First-principles data

Formula & Space group & Case & Theory & Remark & Result \\
\hline
RbK2AgF6 & P2_1/c & - & r²SCAN & - & magnetic moment per atom 0.20 μB/atom \\
PtAu & R-3m & - & r²SCAN & - & ε2 at 3 eV excluding the intraband (Drude) term 9.7; ε2 at 5 eV excluding the intraband (Drude) term 5.5 \\
Sr2HfS4 & Pbam & - & GGA-PBEsol & - & hole effective mass (harmonic mean over directions) 0.567 m0; Hill shear modulus 31.24 GPa; VRH Young's modulus 79.37 GPa; Poisson's ratio νH in the Hill approximation 0.270; polycrystalline P-wave velocity 4.574 km/s \\
Li2ThBr6 & P-31m & - & r²SCAN+rVV10 & - & absolute value of eQV_zz/h at the thorium nucleus 797 MHz; highest ν_NQR(Th) 239 MHz; Vzz at the Br nucleus 3.24 ×10²¹ V/m²; Br quadrupolar asymmetry parameter ηQ 0.39; absolute value of eQV_zz/h at the bromine nucleus 24.2 MHz; highest ν_NQR(Br) 12.4 MHz \\
CuGa3As2Te2 & P-4m2 & - & HSE06 + SOC & - & intrinsic a-axis thermopower at 600 K -358 μV K⁻¹; intrinsic a-axis thermopower at 900 K -264 μV K⁻¹; intrinsic Seebeck coefficient along the c axis at 600 K -497 μV K⁻¹; intrinsic Seebeck coefficient along the c axis at 900 K -391 μV K⁻¹ \\
LiBeBO3 & P-1 & - & r²SCAN & - & elastic constant C44 38.9 GPa; elastic constant C55 35.2 GPa; elastic constant C66 105 GPa; elastic constant C14 -0.2 GPa; elastic constant C15 -34.5 GPa; elastic constant C16 -0.3 GPa \\
Ag(100)/La2O2Te(101), lattice match 3 & - & - & r²SCAN+rVV10 with HSE06 band edges & this method failed a lab check: a barrier's change between two metals on one substrate & barrier height ΦBn 1.93 eV; barrier height ΦBp 0.691 eV \\
RbCaInCl4 & I4mm & - & r²SCAN+rVV10 & - & ΔEf -2.11 eV per atom \\
Ti2GaC & R3m & - & MACE-MPA-0 (machine-learned potential) & - & minimum optical phonon frequency ω_min at the Γ point (imaginary modes negative) 108.5 cm^-1 \\
Lu3Bi gate electrode on a-Al2O3 & - & - & r²SCAN with HSE06 band edges & a learned potential made the glass; doubtful & barrier height ΦBp 5.08 eV \\
Co3Ni12Ga & P4/mmm & - & r²SCAN + SOC & - & μ₀H_a 1.3 T; magnetic hardness parameter 0.83; theoretical limit of the magnetic energy product (BH)_max 177 kJ/m³; spin magnetization μ₀M 0.94 T \\
AgGaTeSe & Cc & - & r²SCAN+rVV10 & - & √⟨u²⟩ per Cartesian component for Ag at 298 K 0.181 Å; √⟨u²⟩ per Cartesian component for Ga at 298 K 0.123 Å; √⟨u²⟩ per Cartesian component for Te at 298 K 0.130 Å; √⟨u²⟩ per Cartesian component for Se at 298 K 0.128 Å \\
TiMn3Ir2Al2 & P-4m2 & - & r²SCAN & - & Fermi-level DOS projected onto Ti 3d orbitals (per eV per Ti atom) 0.79; Fermi-level DOS projected onto Mn 3d orbitals (per eV per Mn atom) 0.51; Fermi-level DOS projected onto Ir 5d orbitals (per eV per Ir atom) 0.35; Fermi-level DOS projected onto Al 3p orbitals (per eV per Al atom) 0.29 \\
delafossite PdCoO2 & R-3m & - & MACE-MPA-0 (machine-learned potential) & - & minimum optical phonon frequency ω_min at the Γ point (imaginary modes negative) 91.75 cm^-1 \\
NaBiMnF6 & P-31c & - & r²SCAN+U & - & electron density-of-states effective mass 0.87 m0; effective density of states in the conduction band at room temperature 2e+19 per cm³; energy offset of the next same-spin conduction band 0.22 eV; mh 9.1 m0; effective hole mass for density of states calculations 11 m0; VB effective density of states at room temperature 9.1e+20 per cm³ \\
MgBeSe2 & I-42d & - & full matrix elements in PBEsol, on HSE06's bands & - & μn computed using full matrix elements 200 cm² V⁻¹ s⁻¹ \\
NaSmSe2 & R-3m & Fe on Sm's site & r²SCAN+rVV10 with HSE06 band edges & - & free-to-bound emission linewidth at room temperature (hole capture in charge state -1) 0.33 eV \\
Zr2PSe2 & R-3m & - & r²SCAN & - & G 25 GPa; Young's modulus (Y) 61 GPa \\
YAgMo2O8 & P-3m1 & - & r²SCAN+rVV10 & - & ΔEf -2.28 eV per atom \\
Mg3Sn2O7 & Cmc2_1 & - & r²SCAN & has imaginary modes & minimum phonon frequency (negative if imaginary) -88 cm^-1; phonon cut-off frequency ν_max 742 cm^-1; highest zone-centre LO frequency 742 cm^-1 \\
MgWO4 & Pbcn & - & r²SCAN & - & average ħω_LO 76 meV \\
Ti2AlC deposited on GaN(10-10) & - & - & r²SCAN & - & interfacial energy -0.15 J m⁻² \\
Pt2MoTeSe5 & Cm & - & optPBE-vdW & - & ΔEf -0.29 eV per atom \\
K4BeAs2 & R-3m & - & r²SCAN+rVV10 & - & E_above_hull 0.0 meV/atom; cohesive energy of the solid 2.51 eV per atom; density 2.22 g/cm3 \\
Mg2NbPd3 & P4/mmm & - & AM05 & - & near-Fermi-level density of states (DOS, window half-width ≈ 0.2 eV) 0.453 states/eV per atom \\
LaFe4Sb12 & Im-3 & - & AM05 & - & magnetic moment per atom 0.04 μB/atom \\
Co5Ni & C2/m & - & r²SCAN + SOC & - & spin magnetization μ₀M 1.80 T \\
TaNb2Au & Cmmm & - & r²SCAN & - & absorption cross section per particle volume (C_abs/V) for a small sphere immersed in water, 400 to 700 nm 14 μm²/μm³; absorption cross section per particle volume (C_abs/V) for a small sphere immersed in water, 700 to 1350 nm 3.4 μm²/μm³ \\
LiRbHgTe & F-43m & - & SevenNet-0+D3(BJ) (machine-learned potential) & - & V/N 31.3 Å³ per atom \\
C2/m TaSb2(001) on P2/c Lu2WO6(001) & - & - & r²SCAN+rVV10 with HSE06 band edges & this method failed a lab check: a barrier's change between two metals on one substrate & barrier height ΦBn 0.506 eV; barrier height ΦBp 4.24 eV \\
BaMn2O4 & P21/m & (010) surface & r²SCAN & - & surface ionization energy 3.41 eV \\
Cs2CeThSe4 & P2/m & - & r²SCAN+rVV10 & - & ⟨q_Bader⟩(Cs) 0.74 e; ⟨q_Bader⟩(Ce) 1.72 e; ⟨q_Bader⟩(Th) 2.12 e; ⟨q_Bader⟩(Se) -1.33 e \\